Computed values

hexagonal FeGe (at T = 300 K) was studied in r²SCAN (remark: metallic, and in good metals electrons carry most of the heat; the lattice part leaves out scattering by electrons, so may be too high), where its κph equals 8.7 W/m-K, its phonon thermal conductivity of the isotopically pure crystal equals 9.0 W/m-K, its polycrystalline lattice thermal conductivity (100 nm grain size) equals 6.5 W/m-K, its phonon thermal diffusivity equals 3.3 mm²/s, its heat capacity at constant volume (Cv) equals 2.62 MJ/(m³ K) and its heat-capacity-weighted phonon–phonon linewidth in per cent of frequency equals 1.2.

Ge2MgNi2 (I4/mmm, no. 139) was studied in r²SCAN, where its calculated band-gap energy equals 0.00 eV.

Within r²SCAN, amorphous Nb61Zr39 oxide (remark: a learned potential made the glass) is found to have a zero-frequency dielectric constant of 23.915.

a (100)-oriented Al6AsSb5 surface (C2, no. 5) (thickness t = 6.4 Å) was studied in LDA, where its surface electron affinity (EA) equals 5.13 eV.

Within SCAN, Y2CSe (R3m) (remark: doubtful: it includes the strain energy of another functional's geometry) is found to have a ΔEf of -1.36 eV/atom.

Within r²SCAN, As2Ta (C2/m, no. 12) is found to have a ΔEf of -0.54 eV/atom.

Bi2Cs3K2Rb (P3m1, no. 156) was studied in r2SCAN+rVV10, where its electron effective mass mn* (density of states) equals 0.15 m_e, its CB effective density of states at 300 K equals 1.5e+18 cm⁻³, its energy offset of the second conduction band from the first equals 1.82 eV, its effective mass (holes) equals 2.2 m_e, its effective hole mass for density of states calculations equals 4.7 m_e and its valence band effective density of states Nv at 300 K equals 2.5e+20 cm⁻³.

Co5GeMn6 (Cmmm, no. 65) was studied in r²SCAN, where its root-mean-square band velocity at EF equals 2.87 10⁵ m/s, its ωp (E ∥ a) equals 3.15 eV, its intraband plasma frequency for b-axis polarisation equals 3.03 eV and its c-axis plasma frequency equals 3.18 eV.

Within PET-OMat-S (machine-learned potential), As4GeHg2Si (I-4, no. 82) (under uniaxial strain of +2% in the [001] direction, other dimensions fixed) is found to have a strain-induced change in total energy of 2.331 meV per atom and an applied uniaxial stress (σ > 0 for tension) of 1.433 GPa.

Within EAM (force field), Ag2Al3 (P-3m1, no. 164) is found to have an atomic volume of 19.3 Å³/atom.

Within r2SCAN + spin-orbit coupling, Fr2NiPo2 (Immm, no. 71) is found to have a valence-band spin splitting Δv of 0.00 meV, a VB spin-splitting coefficient α of 0.00 eV Å, a SOC-induced conduction-band spin splitting of 0.00 meV and a conduction band spin splitting parameter αc of 0.00 eV Å.

Within r2SCAN+rVV10, Te9V2 (C2/c, no. 15) is found to have a pressure derivative of the band gap of -162 meV/GPa, a calculated change in band gap per unit volumetric strain of 2.64 eV, a calculated direct band gap deformation potential ∂Eg,dir/∂ln V of 2.56 eV, a volume scaling exponent of the magnetic moment of 0.47 and a K of 16.3 GPa.

Within r2SCAN+U, B4O8U (C2/c, no. 15) (at T = 600 K) is found to have a heat-carrier mean free path (median) of 14 nm, a median phonon group velocity (heat-carrying modes) of 3.1 km/s and a median relaxation time τ of the heat carriers of 6.5 ps.

C13H16N6O (P-1, no. 2) was studied in r2SCAN + spin-orbit coupling, where its valence-band spin splitting Δv equals 0.00 meV, its VB spin-splitting coefficient α equals 0.00 eV Å, its SOC-induced conduction-band spin splitting equals 0.00 meV and its conduction band spin splitting parameter αc equals 0.00 eV Å.

Within r2SCAN+rVV10, B0.69Mg0.21Si0.1Ox glass (remark: a learned potential made the glass) is found to have a mean Born effective charge of boron of 2.20 e, a mean Born effective charge of magnesium of 2.04 e, a mean Born effective charge of oxygen of -1.57 e and a mean Born effective charge of silicon of 3.21 e.

Tm2Ni2Al (Immm) was studied in r²SCAN, where its distance between nearest nickel atoms equals 2.47 angstrom, its Ni–Al nearest-neighbor distance equals 2.50 angstrom and its Tm–Ni nearest-neighbor distance equals 2.80 angstrom.

MoFeNi (C2/m) was studied in r²SCAN, where its volume scaling exponent of the magnetic moment equals 1.38 and its K equals 216 GPa.

Li on Mg's site in Sr2MgSb2 (Cmc21) (in the growth that favours it most) was studied in r2SCAN+rVV10 with HSE06 band edges, where its formation energy in the 0 charge state with the Fermi level at the valence band maximum equals 0.86 eV and its formation energy in the -1 charge state with the Fermi level at the valence band maximum equals 0.91 eV.

CaGaZn (C2/m, no. 12) was studied in r²SCAN, where its reflectance at 450 nm equals 57 %, its reflectance at 550 nm equals 61 %, its reflectance at 633 nm equals 57 % and its reflectance at 650 nm equals 57 %.

Within HSE06, Cu2HgMnSe4 (I-42m) is found to have a calculated energy gap for one spin direction of 2.16 eV.

Within SevenNet-l3i5 (machine-learned potential), CHfN3Nb3 (Amm2, no. 38) (remark: without LO-TO splitting) is found to have a highest-frequency Γ mode without LO–TO splitting of 649 cm-1.

Within optPBE-vdW, the (100) surface of BaYb2NiO5 (Immm) (3.7 Å film) (remark: 4f moments left out) is found to have a largest atomic spin magnetic moment of 1.460 μB.

Within r2SCAN+rVV10, BrCl5Cs2Ir (I4mm, no. 107) is found to have an atomisation energy per atom of 3.40 eV/atom, a calculated density of 4.49 g cm⁻³ and a formation energy with SOC of -1.510 eV/atom.

Cd3Hg2Te5 (R3m, no. 160) was studied in Stillinger-Weber (force field), where its min. optical phonon freq. at Γ (imag. as negative) equals 25.82 cm-1.